DFT results

Ca2ZnO3 [Cmc21] by r2SCAN -> unit cell volume 352.2 Å³, number of atoms in the cell 24
BiHfZn [P4/nmm, #129] by HISS -> unit-cell volume (Z = 2) 133.4 Å³
ZnNiSr [Pnma, #62] by r2SCAN -> unit cell volume (12 atoms) 246.1 Å³
AgAuB2O4 [C2] by HSE06+D3 -> unit cell volume (16 atoms) 205.7 Å³, volume per atom 12.86 Å³
Mg8La [I4/mmm, #139] by r2SCAN -> volume of the unit cell 447.3 Å³, number of formula units Z 2
Pd4Sb4TeSe3 [R3, #146] by PET-MAD-S 1.6 (machine-learned potential) -> cell volume V (hexagonal axes) 807.1 Å³, number of atoms in the cell 36
Ta3Te2 [I4/mmm, #139] by r2SCAN+D3(BJ) -> conventional cell volume 221.1 Å³, number of formula units Z 2
K2TaNbO6 [P4mm] by PET-MAD-S 1.6 (machine-learned potential) -> cell volume (10 atoms) 129.2 Å³
Al3Ir2La [P6/mmm, #191] by PBEsol -> cell volume (6 atoms) 106.6 Å³
Sc2ZrIn [I-4m2] by r2SCAN -> conventional cell volume 183.4 Å³, number of atoms in the cell 8
perovskite barium zirconium trisulfide by r2SCAN+rVV10 -> unit-cell volume (20 atoms) 497.2 Å³
CuPtTi [I4mm, #107] by r2SCAN -> volume of the unit cell 86.22 Å³, number of formula units Z 2
AgTaO3 [Pm-3m] by PBE -> unit cell volume (5 atoms) 63.75 Å³, volume per atom 12.75 Å³
L12 Co3Ti [Pm-3m, #221] by PET-OMat-S (machine-learned potential) -> unit cell volume (Z = 1) 45.64 Å³, volume per atom 11.41 Å³
VZr [Cmmm, #65] by MACE-MPA-0 (machine-learned potential) -> cell volume V 73.25 Å³, number of atoms in the cell 4
AuCaBa2 [P4/mmm, #123] by r2SCAN -> cell volume V (4 atoms) 170.7 Å³, volume per atom 42.67 Å³
Hg2MoO4·H2O [P2_1, #4] by r2SCAN -> conventional cell volume 312.2 Å³, number of formula units Z 2
Al6Ga2Mn [P-6, #174] by PBEsol -> unit cell volume 141.1 Å³, number of formula units Z 1, volume per atom 15.68 Å³
In3SrNaP4 [P-43m, #215] by r2SCAN+D3(BJ) -> volume of the conventional unit cell 245.0 Å³, number of atoms in the cell 9
Li2RbTeCl [I4mm, #107] by r2SCAN+rVV10 -> unit cell volume 271.0 Å³, number of atoms in the cell 10
Ni3CoRh2Ti2 [Fmmm, #69] by PBEsol -> conventional cell volume 387.8 Å³, number of formula units Z 4
InGaBi2 [P4/nmm] by r2SCAN+rVV10 -> unit cell volume 230.4 Å³, number of formula units Z 2, volume per atom 28.80 Å³
Ir4AgRh2 [Amm2] by r2SCAN -> unit cell volume 405.0 Å³, number of atoms in the cell 28
AlMg [P4/mmm, #123] by r2SCAN -> cell volume (Z = 1) 37.72 Å³, volume per atom 18.86 Å³
BiLa2Sb2 [Immm, #71] by r2SCAN -> unit cell volume (Z = 2) 322.1 Å³, volume per atom 32.21 Å³
NaHSe [Pmn21] by r2SCAN -> volume of the conventional unit cell 116.6 Å³, number of atoms in the cell 6
TcSb2 [Pnnm, #58] by PBEsol -> unit cell volume 130.8 Å³, number of formula units Z 2
PdLi [P-6m2, #187] by revPBE -> unit cell volume (Z = 1) 28.96 Å³
L12 Pt3Ag by PET-OMAD-S (machine-learned potential) -> volume of the conventional unit cell (4 atoms) 61.01 Å³
AgCu2Au9 [Cmmm, #65] by HSE06 -> cell volume (Z = 2) 400.6 Å³, volume per atom 16.69 Å³
Sc3SiN2 [P63/mmc] by r2SCAN -> volume of the unit cell (Z = 2) 165.5 Å³
HfSiO4 [P-6m2] by PET-OMAD-S (machine-learned potential) -> cell volume V (12 atoms) 274.8 Å³